Simulation summary

r2SCAN run on FePt5Ag2 (space group I4/mmm) finished: V_zz at the Fe nucleus = -2.44 ×10²¹ V/m², η of the EFG at Fe = 0.00, V_zz at the Ag nucleus = -1.75 ×10²¹ V/m², η of the EFG at Ag = 0.00
r2SCAN+U run on NiAu2F8 (space group P21/c) finished: V_zz at the Ni nucleus = -2.67 ×10²¹ V/m², η of the EFG at Ni = 0.19, magnitude of C_Q(Ni) = 10.5 MHz, highest NQR transition frequency for Ni = 5.26 MHz
r2SCAN run on CaFeGe (space group P4/nmm) finished: V_zz at the Ge nucleus = 0.98 ×10²¹ V/m², η of the EFG at Ge = 0.95, magnitude of C_Q(Ge) = 4.66 MHz, highest NQR transition frequency for Ge = 0.718 MHz
r2SCAN run on Ac₂MgTiS₆ (space group C2/m, No. 12) finished: V_zz at the Mg nucleus = 0.191 ×10²¹ V/m², η of the EFG at Mg = 0.62, magnitude of C_Q(Mg) = 0.917 MHz, highest NQR transition frequency for Mg = 0.258 MHz, V_zz at the Ac nucleus = -17.1 ×10²¹ V/m², η of the EFG at Ac = 0.92
r2SCAN+U run on AcMn₂PaO₈ (space group I4̄, No. 82) finished: V_zz at the Ac nucleus = -15.6 ×10²¹ V/m², η of the EFG at Ac = 0.00
r2SCAN run on BaIrAuGa2 (space group P4/mmm) finished: V_zz at the Ba nucleus = 4.76 ×10²¹ V/m², η of the EFG at Ba = 0.00, magnitude of C_Q(Ba) = 27.2 MHz, highest NQR transition frequency for Ba = 13.6 MHz, V_zz at the Ga nucleus = -24.8 ×10²¹ V/m², η of the EFG at Ga = 0.08
r2SCAN run on ZrGa₃Al₂ (space group Cmmm, No. 65) finished: V_zz at the Zr nucleus = 1.89 ×10²¹ V/m², η of the EFG at Zr = 0.13, magnitude of C_Q(Zr) = 8.04 MHz, highest NQR transition frequency for Zr = 2.40 MHz, V_zz at the Al nucleus = 0.99 ×10²¹ V/m², η of the EFG at Al = 0.51
r2SCAN+U run on Ac₂ZnMnO₆ (space group C2/m, No. 12) finished: V_zz at the Zn nucleus = 0.36 ×10²¹ V/m², η of the EFG at Zn = 0.60, magnitude of C_Q(Zn) = 1.07 MHz, highest NQR transition frequency for Zn = 0.301 MHz, V_zz at the Mn nucleus = -0.119 ×10²¹ V/m², η of the EFG at Mn = 0.48
r2SCAN run on ZnVO(AsO₄) (space group Pnma, No. 62) finished: V_zz at the Zn nucleus = -9.11 ×10²¹ V/m², η of the EFG at Zn = 0.01, magnitude of C_Q(Zn) = 26.9 MHz, highest NQR transition frequency for Zn = 8.06 MHz, V_zz at the V nucleus = 8.68 ×10²¹ V/m², η of the EFG at V = 0.19
r2SCAN+U+rVV10 run on (NH₄)₂MoCl₆ (space group C2/m, No. 12) finished: V_zz at the N nucleus = -0.25 ×10²¹ V/m², η of the EFG at N = 0.69, magnitude of C_Q(N) = 0.124 MHz, highest NQR transition frequency for N = 0.114 MHz, V_zz at the Mo nucleus = -13.7 ×10²¹ V/m², η of the EFG at Mo = 0.01
r2SCAN+rVV10 run on Ba₄TeI₄ (space group C2/m, No. 12) finished: V_zz at the Te nucleus = 1.40 ×10²¹ V/m², η of the EFG at Te = 0.24
r2SCAN+rVV10 run on Cd₂GeBr₆ (space group P3̄1m, No. 162) finished: V_zz at the Cd nucleus = 0.60 ×10²¹ V/m², η of the EFG at Cd = 0.00, V_zz at the Ge nucleus = 0.76 ×10²¹ V/m², η of the EFG at Ge = 0.00, magnitude of C_Q(Ge) = 3.61 MHz, highest NQR transition frequency for Ge = 0.602 MHz
r2SCAN run on BaIn2Ga4 (space group Immm) finished: V_zz at the Ba nucleus = 0.65 ×10²¹ V/m², η of the EFG at Ba = 0.56, magnitude of C_Q(Ba) = 3.68 MHz, highest NQR transition frequency for Ba = 1.93 MHz, V_zz at the In nucleus = -15.9 ×10²¹ V/m², η of the EFG at In = 0.31
r2SCAN run on CaNiGaSi (space group R3m, No. 160) finished: V_zz at the Ca nucleus = -1.25 ×10²¹ V/m², η of the EFG at Ca = 0.00, magnitude of C_Q(Ca) = 1.23 MHz, highest NQR transition frequency for Ca = 0.264 MHz, V_zz at the Ni nucleus = 1.08 ×10²¹ V/m², η of the EFG at Ni = 0.00
r2SCAN run on Pd₉PtSn₂ (space group P4/mmm, No. 123) finished: V_zz at the Sn nucleus = -1.94 ×10²¹ V/m², η of the EFG at Sn = 0.00
r2SCAN+U run on Ra₃TiTa₂O₉ (space group P1̄, No. 2) finished: V_zz at the Ti nucleus = 4.73 ×10²¹ V/m², η of the EFG at Ti = 0.66, magnitude of C_Q(Ti) = 28.3 MHz, highest NQR transition frequency for Ti = 5.78 MHz, V_zz at the Ta nucleus = 2.68 ×10²¹ V/m², η of the EFG at Ta = 0.45
r2SCAN+rVV10 run on EuZnCl₄ (space group I4₁/a, No. 88) finished: V_zz at the Eu nucleus = -0.83 ×10²¹ V/m², η of the EFG at Eu = 0.00, magnitude of C_Q(Eu) = 18.1 MHz, highest NQR transition frequency for Eu = 5.42 MHz, V_zz at the Zn nucleus = 2.49 ×10²¹ V/m², η of the EFG at Zn = 0.00
r2SCAN+U run on AgCrF₄ (space group Pmna, No. 53) finished: V_zz at the Ag nucleus = -12.1 ×10²¹ V/m², η of the EFG at Ag = 0.17, V_zz at the Cr nucleus = -5.21 ×10²¹ V/m², η of the EFG at Cr = 0.12, magnitude of C_Q(Cr) = 18.9 MHz, highest NQR transition frequency for Cr = 9.48 MHz
r2SCAN run on AcPdScSe₃ (space group P2₁/m, No. 11) finished: V_zz at the Sc nucleus = -1.67 ×10²¹ V/m², η of the EFG at Sc = 0.66, magnitude of C_Q(Sc) = 8.89 MHz, highest NQR transition frequency for Sc = 1.82 MHz, V_zz at the Ac nucleus = 12.9 ×10²¹ V/m², η of the EFG at Ac = 0.20
r2SCAN+rVV10 run on Cs₂YGaBr₆ (space group P2₁/c, No. 14) finished: V_zz at the Cs nucleus = 2.92 ×10²¹ V/m², η of the EFG at Cs = 0.47, magnitude of C_Q(Cs) = 0.242 MHz, highest NQR transition frequency for Cs = 0.051 MHz, V_zz at the Y nucleus = 0.42 ×10²¹ V/m², η of the EFG at Y = 0.87
r2SCAN+rVV10 run on C₁₅H₁₆ClCuN₃O₂ (space group P1̄, No. 2) finished: V_zz at the Cu nucleus = -9.86 ×10²¹ V/m², η of the EFG at Cu = 0.33, magnitude of C_Q(Cu) = 52.5 MHz, highest NQR transition frequency for Cu = 26.7 MHz, V_zz at the Cl nucleus = 11.4 ×10²¹ V/m², η of the EFG at Cl = 0.16
r2SCAN run on Ti₄SnSb₂ (space group I4̄2d, No. 122) finished: V_zz at the Sb nucleus = 3.33 ×10²¹ V/m², η of the EFG at Sb = 0.86, magnitude of C_Q(Sb) = 43.8 MHz, highest NQR transition frequency for Sb = 11.8 MHz
r2SCAN+rVV10 run on C₄H₆N₄O (space group P2₁/c, No. 14) finished: V_zz at the O nucleus = 12.1 ×10²¹ V/m², η of the EFG at O = 0.91, magnitude of C_Q(O) = 7.51 MHz, highest NQR transition frequency for O = 2.01 MHz
r2SCAN+rVV10 run on LaYGeSe (space group R3m, No. 160) finished: V_zz at the La nucleus = 0.85 ×10²¹ V/m², η of the EFG at La = 0.00, magnitude of C_Q(La) = 4.23 MHz, highest NQR transition frequency for La = 0.906 MHz, V_zz at the Y nucleus = 0.37 ×10²¹ V/m², η of the EFG at Y = 0.00
r2SCAN run on Ca2AgGaN (space group P21/m) finished: V_zz at the Ag nucleus = 2.40 ×10²¹ V/m², η of the EFG at Ag = 0.37, V_zz at the Ga nucleus = -13.4 ×10²¹ V/m², η of the EFG at Ga = 0.11, magnitude of C_Q(Ga) = 55.5 MHz, highest NQR transition frequency for Ga = 27.8 MHz
r2SCAN run on BaCaAgF7 (space group P21/c) finished: V_zz at the Ca nucleus = 2.07 ×10²¹ V/m², η of the EFG at Ca = 0.37, magnitude of C_Q(Ca) = 2.04 MHz, highest NQR transition frequency for Ca = 0.432 MHz
r2SCAN+rVV10 run on NbBr₃F₆ (space group P1̄, No. 2) finished: V_zz at the Nb nucleus = -3.81 ×10²¹ V/m², η of the EFG at Nb = 0.68, magnitude of C_Q(Nb) = 29.5 MHz, highest NQR transition frequency for Nb = 4.73 MHz
r2SCAN run on Ca2La3Mg2 (space group Cmmm) finished: V_zz at the Ca nucleus = -0.36 ×10²¹ V/m², η of the EFG at Ca = 0.65, magnitude of C_Q(Ca) = 0.354 MHz, highest NQR transition frequency for Ca = 0.072 MHz, V_zz at the Mg nucleus = 0.04 ×10²¹ V/m²
r2SCAN run on Ca₂PdSi₂ (space group P4/mbm, No. 127) finished: V_zz at the Ca nucleus = -1.96 ×10²¹ V/m², η of the EFG at Ca = 0.76, magnitude of C_Q(Ca) = 1.93 MHz, highest NQR transition frequency for Ca = 0.388 MHz, V_zz at the Pd nucleus = 3.99 ×10²¹ V/m², η of the EFG at Pd = 0.00
r2SCAN+rVV10 run on Na₅BaTaP₄ (space group Cc, No. 9) finished: V_zz at the Ba nucleus = -9.97 ×10²¹ V/m², η of the EFG at Ba = 0.38, magnitude of C_Q(Ba) = 56.9 MHz, highest NQR transition frequency for Ba = 29.1 MHz, V_zz at the Ta nucleus = -5.17 ×10²¹ V/m², η of the EFG at Ta = 0.17
r2SCAN+rVV10 run on La₃AsTe₂ (space group Immm, No. 71) finished: V_zz at the As nucleus = 4.66 ×10²¹ V/m², η of the EFG at As = 0.23, magnitude of C_Q(As) = 35.1 MHz, highest NQR transition frequency for As = 17.7 MHz, V_zz at the Te nucleus = -2.99 ×10²¹ V/m², η of the EFG at Te = 0.54
r2SCAN run on BaMg₂PdGa (space group P4/mmm, No. 123) finished: V_zz at the Pd nucleus = -4.10 ×10²¹ V/m², η of the EFG at Pd = 0.00